r²SCAN gives Hf2Zr2Ti3 (space group C2/m) a dNN(Zr–Ti) of 2.80 Å and a dNN(Hf–Ti) of 2.88 Å.
r²SCAN predicts that Sr2SeO5 (space group I4mm) has a theoretical density of 4.67 g/cm3.
r²SCAN gives La3Mg3Pd2Pt (space group P-62m) a V/N of 23.9 Å3/atom.
r²SCAN gives Mg3ZrTi2N6 (space group C2/m) a V/N of 10.3 Å3/atom.
r²SCAN predicts that B2 TiRh (space group Pm-3m) has a wavelength of the dip in R(λ) of 650 nm and a R at the reflectance dip of 37 %.
r²SCAN gives GeRuS (space group Pmn21) (at 600 K) an a-axis lattice thermal conductivity of 12 W/m-K, a b-direction phonon thermal conductivity kph of 8.8 W/m-K and a lattice part of the thermal conductivity along c of 8.3 W/m-K.
r²SCAN predicts that MoSb2O6 (space group P-1) has an electron density-of-states effective mass of 2.7 m_0, an effective density of states for electrons at T = 300 K of 1.1e+20 per cm³, an energy difference between the first and second conduction bands of 0.36 eV, an effective mass (holes) of 1.7 m_0, a valence band DOS mass of 3.7 m_0 and a VB effective density of states at 300 K of 1.8e+20 per cm³.
r2SCAN+rVV10 gives C18H10Cl2CuN4 (space group P-1) a principal component of the electric field gradient at the copper site of -8.82 ×10²¹ V/m², a Cu quadrupolar asymmetry parameter ηQ of 0.09, a Cu quadrupolar coupling constant CQ (absolute value) of 46.9 MHz and a highest-frequency Cu NQR line of 23.5 MHz.
r²SCAN predicts that WRu4Ga3 (space group R-3m) has a dNN(W–Ru) of 2.58 Å and a dNN(Ru–Ga) of 2.60 Å.
r2SCAN+rVV10 gives rhombohedral CaCO3(10-11) on an orthorhombic SnWO4(100) substrate an interfacial work of separation of 0.796 J/m2, a shortest nearest-neighbour distance across the interface of 2.24 Å and a dipole potential step across the interface of -0.674 eV.
r²SCAN predicts that TmHg (space group Pm-3m) has a free-carrier plasma frequency of 5.28 eV, a Fermi velocity vF (rms) of 6.72 ×10⁵ m/s and a ρ·λ of 12.3 ×10⁻¹⁶ Ω m².
r²SCAN gives ordered Hf0.5Ti0.5Rh (space group P4/mmm) an unscreened Drude ħω_p of 5.81 eV, a lowest principal unscreened plasma frequency of 5.25 eV, a position of the lowest plasmon resonance of 12.56 eV, a solar absorptivity of the opaque material of 42 %, a luminous transmittance of a 10 nm thick film of 28 % and a width of the photon-energy range with hyperbolic dispersion of 0.00 eV.
r²SCAN gives EuNbF6 (space group R-3m) a dNN(Nb–F) of 2.00 Å and a dNN(Eu–F) of 2.38 Å.
r2SCAN+rVV10 gives BiSc3Te2 (space group Immm) a single-crystal elastic constant C11 of 114 GPa, a single-crystal elastic constant C12 of 20.2 GPa, a single-crystal elastic constant C13 of 70.1 GPa, a single-crystal elastic constant C22 of 166 GPa, a single-crystal elastic constant C23 of 19.7 GPa and a single-crystal elastic constant C33 of 114 GPa.
r²SCAN predicts that SrCu2Ga5 (space group Immm) has an unscreened Drude ħω_p of 5.53 eV, a lowest principal unscreened plasma frequency of 4.83 eV, a position of the lowest plasmon resonance of 13.46 eV, a −ε1/ε2 at 633 nm of 0.32, a solar absorptivity of the opaque material of 32 % and a luminous transmittance of a 10 nm thick film of 13 %.
N12 gives ordered In0.5Ga0.5P0.5Sb0.5 (space group Pmm2) (cell parameters taken from InGaAsSb) a wavenumber of the lowest-lying optical phonon at the Brillouin zone centre (negative if imaginary) of 40.24 1/cm.